DFT results

r2SCAN+rVV10 predicts that Fm-3m Th(110) on Fd-3m ZnFe2O4(110) (remark: this method failed a lab check: work of separation) has a work per unit area to separate the interface into two free surfaces of 4.19 J/m^2.

r2SCAN+rVV10 predicts that a Ba₃SnO(100) [Pm3̄m]/Gd₂BiO₂(001) [I4/mmm] junction has a work per unit area to separate the interface into two free surfaces of 1.81 J/m^2, a shortest distance across the interface of 3.42 Å and a ΔΦ (Ba₃SnO relative to Gd₂BiO₂) of -2.44 eV.

r2SCAN+rVV10 predicts that a BN(110) [F4̄3m]/As₂Se₃(010) [P2₁/c] junction has a work per unit area to separate the interface into two free surfaces of 0.33 J/m^2, a shortest distance across the interface of 2.94 Å and an interface dipole potential step ΔV of 0.26 eV.

r2SCAN+rVV10 predicts that a SrTe(100) [Fm3̄m]/C(100) [Fd3̄m] junction has a work per unit area to separate the interface into two free surfaces of 0.809 J/m^2 and a shortest distance across the interface of 2.21 Å.

r2SCAN+rVV10 predicts that an In(110) [I4/mmm]/Sr₂ZnN₂(001) [I4/mmm] junction (remark: this method failed a lab check: work of separation) has a work per unit area to separate the interface into two free surfaces of 0.966 J/m^2.

r2SCAN+rVV10 predicts that Pnma SrHfO3(001) on P-4m2 HgCdTe2(100) [zincblende (110)] has a work per unit area to separate the interface into two free surfaces of 0.63 J/m^2, a shortest distance across the interface of 2.21 Å and an interface dipole potential step ΔV of -0.41 eV.

r2SCAN+rVV10 predicts that C2/m TaAs2(100) on Pmc21 AlInN2(010) [wurtzite (10-10)] (remark: this method failed a lab check: work of separation) has a work per unit area to separate the interface into two free surfaces of 2.06 J/m^2.

r2SCAN+rVV10 gives the B-type pentoxide-structured Ta₂O₅(111)–RuAl(110) interface (remark: this method failed its lab check) a reversible work per unit area to separate the interface into two free surfaces of 1.34 J/m^2, a work of adhesion (capped at twice the metal surface energy) of 1.34 J/m^2 and a contact angle of 120 degrees.

r2SCAN+rVV10 predicts that an InP(100) [F4̄3m]/CaSe(100) [Fm3̄m] junction has a work per unit area to separate the interface into two free surfaces of 0.88 J/m^2, a shortest distance across the interface of 2.94 Å and an interface dipole potential step ΔV of 1.04 eV.

r2SCAN+rVV10 predicts that a ZrSiO₄(110) [I4₁/amd]/MgO(100) [Fm3̄m] junction has a work per unit area to separate the interface into two free surfaces of 0.85 J/m^2, a shortest distance across the interface of 2.09 Å and an interface dipole potential step ΔV of 1.21 eV.

r2SCAN+rVV10 predicts that a Ba₃V₂O₈(011̄2) [R3̄m]/SnO₂(100) [P4₂/mnm] junction has a work per unit area to separate the interface into two free surfaces of 1.02 J/m^2, a shortest distance across the interface of 2.02 Å and an interface dipole potential step ΔV of -1.51 eV.

r2SCAN+rVV10 gives Fd-3m CoAl2O4(100) on P21/c Ca3WO6(001) a work per unit area to separate the interface into two free surfaces of 3.12 J/m^2, a shortest distance across the interface of 1.72 Å and an interface dipole potential step ΔV of 2.36 eV.

r2SCAN+rVV10 predicts that a CrB(021) [Cmcm]/MgCu₂(111) [Fd3̄m] junction has a work per unit area to separate the interface into two free surfaces of 4.69 J/m^2, a shortest distance across the interface of 2.02 Å and a ΔΦ (CrB relative to MgCu₂) of 0.840 eV.

r2SCAN+rVV10 predicts that the δ-MoN-structured MoN(101̄1)–Tl(0001) interface has a reversible work per unit area to separate the interface into two free surfaces of 1.73 J/m^2, a work of adhesion (capped at twice the metal surface energy) of 0.94 J/m^2, a contact angle of 0 degrees and a film–substrate separation of 2.25 Å.

r2SCAN+rVV10 predicts that Im-3m W(100) on P63/mmc Pr(0001) has a work per unit area to separate the interface into two free surfaces of 3.48 J/m^2, a shortest distance across the interface of 2.90 Å and a ΔΦ (W relative to Pr) of 1.05 eV.

r2SCAN+rVV10 gives R-3 ZnSnF6(01-12) on I41/amd TiO2(101) a work per unit area to separate the interface into two free surfaces of 0.52 J/m^2, a shortest distance across the interface of 2.01 Å and an interface dipole potential step ΔV of 0.96 eV.

r2SCAN+rVV10 predicts that a TaNi₂(001) [I4/mmm]/Pd₃B(110) [Pnma] junction has a work per unit area to separate the interface into two free surfaces of 4.06 J/m^2, a shortest distance across the interface of 1.92 Å and a ΔΦ (TaNi₂ relative to Pd₃B) of 0.253 eV.

r2SCAN+rVV10 gives a Mg₂Ge(110) [Fm3̄m]/MgSe₂(100) [Pa3̄] junction a work per unit area to separate the interface into two free surfaces of 1.86 J/m^2, a shortest distance across the interface of 2.55 Å and an interface dipole potential step ΔV of -0.0665 eV.

r2SCAN+rVV10 predicts that a ZnSe(110) [F4̄3m]/HfO₂(110) [Fm3̄m] junction has a work per unit area to separate the interface into two free surfaces of 0.713 J/m^2, a shortest distance across the interface of 1.86 Å and an interface dipole potential step ΔV of 1.91 eV.

r2SCAN+rVV10 predicts that an Al(100) [Fm3̄m]/Mg₂PN₃(100) [Cmc2₁] junction (remark: this method failed a lab check: work of separation) has a work per unit area to separate the interface into two free surfaces of 1.26 J/m^2.

r2SCAN+rVV10 gives a RbH(110) [Fm3̄m]/CuGaS₂(110) [I4̄2d] junction a work per unit area to separate the interface into two free surfaces of 1.11 J/m^2, a shortest distance across the interface of 1.57 Å and an interface dipole potential step ΔV of -2.66 eV.

r2SCAN+rVV10 predicts that the Ti-terminated tetragonal perovskite-structured PbTiO₃(100)–Cu(111) interface (remark: this method failed a lab check: a work of adhesion's change between two substrates) has a reversible work per unit area to separate the interface into two free surfaces of 1.12 J/m^2, a work of adhesion (capped at twice the metal surface energy) of 1.12 J/m^2 and a contact angle of 113 degrees.

r2SCAN+rVV10 gives P63/mmc C(0001) on Fm-3m Ar(111) (remark: this method failed a lab check: work of separation) a work per unit area to separate the interface into two free surfaces of 0.18 J/m^2.

r2SCAN+rVV10 gives a Sr₂TiO₄(110) [I4/mmm]/AgCoO₂(101̄0) [P6₃/mmc] junction a work per unit area to separate the interface into two free surfaces of 0.89 J/m^2, a shortest distance across the interface of 1.85 Å and an interface dipole potential step ΔV of -0.63 eV.